Calculated properties

compound & symmetry & system & method & remark & result \\
\hline
Sr$_{6}$Ge$_{2}$NF & Fm-3m, No. 225 & - & r²SCAN+rVV10 & - & mean Bader charge (Sr) 1.31 e; mean Bader charge (Ge) -2.47 e; mean Bader charge (N) -2.00 e; mean Bader charge (F) -0.92 e \\
ZnSnSi2O6 & C2/c & - & r²SCAN & - & bulk modulus 80 GPa \\
NaH$_{2}$ICl$_{8}$ & C2/m, No. 12 & - & r²SCAN+rVV10 & - & energy above hull 14 meV/atom; cohesive energy 2.19 eV/atom; density 2.46 g/cm³; formation energy with spin-orbit coupling -0.703 eV/atom \\
Sr$_{5}$V$_{3}$O$_{12}$(O$_{2}$) & P6$_{3}$/m, No. 176 & at 300 kelvin & r²SCAN & - & lattice thermal conductivity (a) 0.90 W/(m K); lattice thermal conductivity (b) 0.90 W/(m K); lattice thermal conductivity (c) 1.6 W/(m K) \\
PrPtAl & Pnma, No. 62 & - & r²SCAN & - & mean Bader charge (Pr) 1.48 e; mean Bader charge (Pt) -2.81 e; mean Bader charge (Al) 1.33 e \\
Cu$_{2}$NpRuO$_{8}$ & Cmmm, No. 65 & - & r²SCAN & - & energy of formation -1.53 eV/atom \\
SrZnSbF & P4/nmm, No. 129 & - & r²SCAN & - & shear modulus 18 GPa; Young's modulus 49 GPa \\
amorphous Fe83P12Co5 & - & - & r²SCAN & a learned potential made the glass & harmonic heat capacity (100 K) 0.246 J/(g K); harmonic heat capacity (150 K) 0.337 J/(g K); harmonic heat capacity (200 K) 0.385 J/(g K); harmonic heat capacity (250 K) 0.413 J/(g K); harmonic heat capacity (300 K) 0.429 J/(g K); harmonic heat capacity (400 K) 0.447 J/(g K) \\
Na$_{2}$Ni$_{2}$MnO$_{6}$ & C2/m, No. 12 & - & r²SCAN+U & - & energy above hull 1 meV/atom; density 4.46 g/cm³ \\
W$_{3}$Se$_{2}$Te$_{4}$ & P-6m2, No. 187 & - & rVV10 & - & theoretical smallest direct gap 0.396 eV \\
(001) KSbS$_{2}$ surface & C2/c, No. 15 & top layer S, then KSb, from the bulk band edges & HSE & - & surface ionization energy 5.10 eV \\
polar orthorhombic hafnia & Pca2$_{1}$, No. 29 & Zr$_\text{Hf}$–Y$_\text{Hf}$ complex & r²SCAN & the host may rearrange around Y_Hf(+1) & binding energy (positive if they attract) (Y_Hf(+1) + Zr_Hf(0) → Y_Hf–Zr_Hf(+1)) 0.01 eV \\
YVMnSi2 & I-4m2 & - & r²SCAN & - & volume 16.8 Å³/atom \\
MgCuSn & F-43m, No. 216 & - & r²SCAN & - & least plasma energy over polarisations 7.11 eV; ratio of the second-greatest to the greatest of the three principal plasma energies 1; share of sunlight that a flat surface absorbs 32 %; transmittance of daylight through a film 10 nm thick 69 %; plasmonic quality −ε1/ε2 at 633 nm 1.15; reflectance at 633 nm 52 % \\
melt-quenched amorphous Si$_{0.61}$Y$_{0.39}$O$_{x}$N$_{y}$ (N/(N+O) = 0.29) & - & - & r²SCAN+rVV10 & a learned potential made the glass & density 3.86 g/cm³ \\
YCuSTe & R-3m & - & PET-OMAD-S (machine-learned potential) & - & volume 22.9 Å³/atom \\
Mg$_{2}$MoGa$_{3}$ & Cmcm, No. 63 & - & r²SCAN & - & shear modulus 57.9 GPa; Young's modulus 145 GPa; Poisson ratio 0.25; density 5.61 g/cm³; hydrostatic bulk modulus 95.3 GPa; universal anisotropy index 0.67 \\
Sr$_{16}$AuZr$_{7}$O$_{32}$ & P-1, No. 2 & - & r²SCAN, under hydrostatic pressure & - & bulk modulus under hydrostatic pressure 121 GPa \\
Cu3OF5 & P-1 & - & r²SCAN & - & energy above hull 70 meV/atom; cohesive energy 3.65 eV/atom; density 5.03 g/cm³ \\
CuMn2Se4 & C2/m & - & HSE & - & net moment 1.00 μB/atom \\
ZnAl$_{4}$As$_{4}$Se & R3m, No. 160 & holes & r²SCAN+SOC & - & Seebeck coefficient at 300 K (doping 1e+18 per cm³) 435 μV/K; Seebeck coefficient at 300 K (doping 1e+19 per cm³) 243 μV/K; Seebeck coefficient at 300 K (doping 1e+20 per cm³) 98 μV/K; Seebeck coefficient at 300 K (doping 1e+21 per cm³) 40 μV/K \\
Cr$_{4}$Mn$_{5}$Al & P4/mmm, No. 123 & - & r²SCAN & - & absorption of a small sphere in water (400 to 700 nm) 12 μm²/μm³; absorption of a small sphere in water (700 to 1350 nm) 8.0 μm²/μm³ \\
rubidium tetrabromoaurate & P2$_{1}$/c, No. 14 & - & r²SCAN+rVV10 & without LO-TO splitting & top optical phonon 249 cm-1 \\
ordered Cs$_{0.5}$Na$_{0.5}$OsO$_{4}$ & P-3m1, No. 164 & - & r²SCAN shifted to the HSE06 gap & - & theoretical onset above band gap 0.00 eV; onset of direct absorption at 10 per μm 2.55 eV; direct absorption at 589 nm 3.9 per μm; efficiency of an ideal solar cell 0.5 μm thick by direct absorption 20.7 % \\
ScSbS3 & P21/m & - & HSE & - & theoretical band gap 1.41 eV \\
IrSiS & P21/c & holes & HSE06+SOC & - & highest power factor over relaxation time (with a coefficient of at least 100 microvolt per K, 300 K) 18 ×10¹⁰ W/(m K² s) \\
Na$_{2}$Y(CO$_{3}$)F$_{3}$ & Pbca, No. 61 & - & r²SCAN+SOC & - & r2SCAN gap with the coupling 6.15 eV \\
TiAuAl$_{2}$ & P4/mmm, No. 123 & - & r²SCAN & - & states at Fermi level with spin-orbit coupling 0.43 per eV per atom \\
NiRu$_{3}$As$_{4}$ & Pm, No. 6 & - & r²SCAN & - & elastic constant (C44) 79.4 GPa; elastic constant (C55) 85.8 GPa; elastic constant (C66) 90.0 GPa; elastic constant (C15) -3.0 GPa; elastic constant (C25) -10.0 GPa; elastic constant (C35) 3.0 GPa \\
W$_{3}$Te$_{4}$ & P6$_{3}$/m, No. 176 & - & rMS-RPBEl & - & density of states within about 0.4 eV of the Fermi level 0.592 states/eV per atom \\
half-Heusler ZrCoSb & - & - & r²SCAN & - & vibrational free energy (50 K) 34 meV/atom; vibrational free energy (100 K) 32 meV/atom; vibrational free energy (200 K) 16 meV/atom; vibrational free energy (298 K) -10 meV/atom; vibrational free energy (600 K) -133 meV/atom; vibrational free energy (1000 K) -356 meV/atom \\
ordered Y$_{2}$BiSb$_{0.5}$As$_{0.5}$ & P2/m, No. 10 & - & r²SCAN+rVV10 & - & mean Bader charge (Y) 1.74 e; mean Bader charge (Bi) -1.65 e; mean Bader charge (Sb) -1.77 e; mean Bader charge (As) -1.88 e \\